{"compound": "2H-LiNbSe2", "space_group": "P63/mmc", "method": "DFT (r2SCAN)", "electron density-of-states effective mass [m0]": 2.0, "Nc at 300 K [cm⁻³]": 6.9e+19, "gap to the next-higher conduction band [eV]": 0.49, "hole effective mass mp* [m0]": 0.66, "effective hole mass for density of states calculations [m0]": 0.66, "effective density of states in the valence band at 300 K [cm⁻³]": 1.3e+19}
{"compound": "Na2PdCl6", "space_group": "R-3", "method": "r2SCAN+rVV10", "electron density-of-states effective mass [m0]": 4.2, "Nc at 300 K [cm⁻³]": 2.2e+20, "gap to the next-higher conduction band [eV]": 0.26, "hole effective mass mp* [m0]": 6.2, "effective hole mass for density of states calculations [m0]": 7.1, "effective density of states in the valence band at 300 K [cm⁻³]": 4.7e+20}